First-principles data

trigonal Ta3Fe8Al [P3m1] / DFT (r2SCAN) / N(EF) with SOC 0.58 per eV per atom / SOC-corrected cohesive energy 5.36 eV atom⁻¹
IrCu2Zn6 [P-3m1] / DFT (r2SCAN) / N(EF) with SOC 0.31 per eV per atom / SOC-corrected cohesive energy 2.66 eV atom⁻¹
tetragonal Ba2Ag4SnSb3 [P-4m2] / r2SCAN+rVV10 / N(EF) with SOC 0.30 per eV per atom
V6WFe5 [Immm] / DFT (r2SCAN) / N(EF) with SOC 0.77 per eV per atom / SOC-corrected cohesive energy 4.91 eV atom⁻¹
tetragonal HfIr2Si2 [I4/mmm] / DFT (r2SCAN) / N(EF) with SOC 0.29 per eV per atom / SOC-corrected cohesive energy 6.51 eV atom⁻¹
tetragonal RhIrPt2 [I-4m2] / DFT (r2SCAN) / N(EF) with SOC 1.25 per eV per atom / SOC-corrected cohesive energy 5.47 eV atom⁻¹
Pt19Ge12 [C2] / DFT (r2SCAN) / N(EF) with SOC 0.30 per eV per atom
tetragonal BaScSb [I4/mmm] / r2SCAN+rVV10 / N(EF) with SOC 0.65 per eV per atom
tetragonal Ir5Sn6Bi [I4mm] / DFT (r2SCAN) / N(EF) with SOC 0.11 per eV per atom
tetragonal LaSc2Ir2 [I4/mmm] / DFT (r2SCAN) / N(EF) with SOC 0.64 per eV per atom / SOC-corrected cohesive energy 5.80 eV atom⁻¹
orthorhombic La3MgPt2AuIn2 [Amm2] / DFT (r2SCAN) / N(EF) with SOC 0.70 per eV per atom
monoclinic Ba6AuP2N [P21/c] / r2SCAN+rVV10 / N(EF) with SOC 0.15 per eV per atom
rhombohedral Zr2V3W [R-3m] / DFT (r2SCAN) / N(EF) with SOC 1.31 per eV per atom / SOC-corrected cohesive energy 5.45 eV atom⁻¹
hexagonal Ta4CuGaC2 [P-6m2] / DFT (r2SCAN) / N(EF) with SOC 0.40 per eV per atom
monoclinic Ca3La2YTe6 [C2/m] / r2SCAN+rVV10 / N(EF) with SOC 0.43 per eV per atom
orthorhombic HfTa2C3 [Immm] / DFT (r2SCAN) / N(EF) with SOC 0.26 per eV per atom / SOC-corrected cohesive energy 8.16 eV atom⁻¹
hexagonal Th5Bi3 [P63/mcm] / r2SCAN+rVV10 / N(EF) with SOC 1.19 per eV per atom
BiMgNi2O6 [R3] / r2SCAN+U / N(EF) with SOC 0.20 per eV per atom
Ac4Ir2S [R-3m] / r2SCAN+rVV10 / N(EF) with SOC 0.16 per eV per atom
rhombohedral HfTi4Nb2 [R-3m] / DFT (r2SCAN) / N(EF) with SOC 1.13 per eV per atom / SOC-corrected cohesive energy 5.26 eV atom⁻¹
tetragonal Y2Ru3PtSi4 [P-4m2] / DFT (r2SCAN) / N(EF) with SOC 0.35 per eV per atom / SOC-corrected cohesive energy 6.05 eV atom⁻¹
hexagonal HfNb3S6 [P6322] / DFT (r2SCAN) / N(EF) with SOC 0.38 per eV per atom / SOC-corrected cohesive energy 5.70 eV atom⁻¹
Ti6CrBi2 [P-62m] / DFT (r2SCAN) / N(EF) with SOC 0.72 per eV per atom
orthorhombic Pd4CuTe [Cmcm] / DFT (r2SCAN) / N(EF) with SOC 0.62 per eV per atom